Computed values

Task: estimate the PBEsol result for orthorhombic WMoNi2Ge4Si4 (C222) (lattice fixed to that of Ti2MoWGe4Si4).
Answer: mean density of states in a window of roughly ±0.4 eV centred on EF 0.687 states/eV per atom

Q: What does PBEsol give for tetragonal Sc2Sr3O6 (I4/mmm) (+2.4% (001) biaxial strain)?
A: The mean in-plane stress (negative in compression) is 5.271 GPa.

Task: estimate the r2SCAN result for RhIrZn4Si2 (P-6m2).
Answer: 4d-projected local density of states at the Fermi level per eV per rhodium atom 0.20, 5d-projected local density of states at the Fermi level per eV per iridium atom 0.20, 3d-projected local density of states at the Fermi level per eV per zinc atom 0.007 and 3p-projected local density of states at the Fermi level per eV per silicon atom 0.26

Task: estimate the r²SCAN+rVV10 result for tetragonal GaAuZn2Te4 (I-42m).
Answer: elastic constant C11 74.9 GPa, elastic constant C12 45.1 GPa, elastic constant C13 44.9 GPa, elastic constant C33 72.6 GPa, elastic constant C44 31.0 GPa and elastic constant C66 32.2 GPa

Task: estimate the r²SCAN+rVV10 result for NbPdS3 (Immm).
Answer: E_form -0.79 eV/atom

Q: What does r2SCAN give for trigonal Ti6N (P-31c)?
A: The B0 is 140 GPa.

Task: estimate the r2SCAN result for the 193Ir Mössbauer spectrum of orthorhombic Al10Ir2La (Cmcm).
Answer: Ir Mössbauer shift δ (w.r.t. Ir metal) 0.13 mm/s

Task: estimate the PBEsol result for the (100) facet of monoclinic Ni4PdFe (C2/m) (3.8 Å slab).
Answer: surface formation energy 2.54 J m-2

Task: estimate the r2SCAN result for tetragonal Zn3CrHf4 (P4/mmm).
Answer: density of states at the Fermi level 0.49 per eV per atom

Task: estimate the r2SCAN result for tetragonal Sn3Ru4Zr (I4/mmm).
Answer: shear modulus μ 86.2 GPa, Young's modulus 226 GPa, Poisson coefficient 0.31, crystallographic density Dx 10.7 g/cm3, bulk modulus B 200 GPa and A^U 0.05

Q: What does r2SCAN give for cubic Ni2BiO4 (Fd-3m) (remark: the magnetic order is undecided)?
A: The magnetization M is 0.44 μB per atom.

Task: estimate the r²SCAN shifted to the HSE06 gap+SOC result for Yb(BH4)2 (Fddd).
Answer: calculated absorption onset relative to the band gap 0.00 eV, energy at which direct absorption first reaches 10 per micrometre 2.99 eV, α at 589 nm (direct transitions only) 0.00 per μm and maximum theoretical PV efficiency for a 0.5-micrometer-thick absorber (direct absorption only) 16.3 %

Task: estimate the HSE06 result for the (21-30) facet of wurtzite GaSb (top layer GaSb, then GaSb, from the bulk band edges).
Answer: VBM depth below vacuum 4.62 eV
Experiment gives GaSb (F-43m) a surface ionisation energy of 4.71 eV (photothreshold).

Task: estimate the r2SCAN result for monoclinic Sn4Ga2In5 (P2/m).
Answer: ε2^inter(3 eV) 6.0 and ε2^inter(5 eV) 1.2

Task: estimate the LAK result for tetragonal Ga3AsN2 (I-4m2).
Answer: mean density of states in a window of roughly ±0.2 eV centred on EF 0.061 states/eV per atom

Q: What does r²SCAN+U give for orthorhombic VSn3Sr4O12 (Fmmm)?
A: The E_hull is 54 meV atom⁻¹, the crystallographic density Dx is 6.10 g/cm3 and the formation energy E_f calculated with spin–orbit coupling (SOC) is -2.616 eV/atom.

Task: estimate the PBEsol result for the (100) facet of tetragonal ScMg4Se5 (I4/mmm) (7.7 Å slab).
Answer: surface formation energy 0.82 J m-2

Q: What does HSE06 give for trigonal Ta2CB (P-3m1) (lattice fixed to that of Ta2CN)?
A: The mean density of states in a window of roughly ±0.2 eV centred on EF is 0.496 states/eV per atom.

Task: estimate the r²SCAN+D3(BJ) result for RbKSrCaSb2 (Pmm2) (remark: doubtful: it includes the strain energy of another functional's geometry).
Answer: enthalpy of mixing ΔH_mix from the P4mm end members RbKCa2Sb2 and RbKSr2Sb2 10.93 meV atom⁻¹

Q: What does r2SCAN give for rhombohedral SnZn3Ca4 (R-3m)?
A: The ε1 at 633 nm is -5.9 and the ε2 at 633 nm is 13.

Task: estimate the r2SCAN result for trigonal Cu2K3Cl9 (P-3m1).
Answer: E_form -1.28 eV/atom

Task: estimate the r²SCAN+rVV10 result for monoclinic Pb2P2Se6 (P2_1/c).
Answer: effective mass of holes in a direction inclined at 7° to [10−1] 0.95 m0, hole effective mass at 27° from the a* axis 2.3 m0 and effective mass of holes in the b direction 2.4 m0

Q: What does r²SCAN+rVV10 give for amorphous Sn80In12W8 oxide (remark: a learned potential made the glass)?
A: The electronic dielectric constant εel is 4.30 and the total static dielectric constant is 15.9.

Q: What does r²SCAN+U+rVV10 give for tetragonal CrRb2Cl5 (P4/mmm)?
A: The average Bader volume of Rb is 27.3 Å³, the average Bader volume of Cr is 9.0 Å³ and the average Bader volume of Cl is 30.2 Å³.

Q: What does r2SCAN give for a Sr substitutional in cubic Mo (Im-3m) (3.12% Sr doping)?
A: The mean density of states in a window of roughly ±0.4 eV centred on EF is 0.574 states/eV per atom.

Q: What does HSE06, on the structure from r²SCAN+U, of the electrons alone, at long wavelengths give for α-FeNaO2 (R-3m)?
A: The HSE06 refractive index is 2.023 and the HSE06-calculated refractive-index anisotropy Δn is 0.392.

Q: What does HSE06+BSE give for orthorhombic AlScO3 (Pmn2_1)?
A: The Eb^exc of the direct-exciton ground state is 1.244 eV, the energy of the first bright exciton is 3.836 eV and the refractive index n at 589 nm with electron-hole interaction is 1.702.

Task: estimate the r²SCAN+rVV10 result for BaFe2Se3 (Pm).
Answer: E_hull 0.0 meV atom⁻¹, atomization energy per atom 4.45 eV/atom and crystallographic density Dx 5.44 g/cm3

Q: What does HSE06 give for rhombohedral NiYO3 (R-3c)?
A: The calculated spin-resolved band gap (one channel) is 4.01 eV.

Q: What does r²SCAN+rVV10 give for monoclinic HfLa2Cs2Se6 (C2/m)?
A: The electron DOS mass mde is 0.92 m0, the CB effective density of states at 300 K is 2.2e+19 per cm³, the energy separation to the next conduction band is 0.19 eV, the effective hole mass is 1.2 m0, the DOS effective mass m*_DOS (holes) is 2.1 m0 and the hole effective density of states (Nv) at 300 K is 7.8e+19 per cm³.

Task: estimate the r²SCAN+rVV10 result for a film of SiO2(101) (P4_12_12) on AlN(11-20), coincidence cell 2.
Answer: shortest interatomic distance across the interface 1.69 Å

Task: estimate the r²SCAN+rVV10 result for triclinic C24H12Cl4N4O2S8 (P-1).
Answer: visible light transmittance of a 10 nm film 83 %, spectral width of the indefinite-permittivity range 0.62 eV and ⟨ε2^inter⟩ (800–2500 nm) 0.76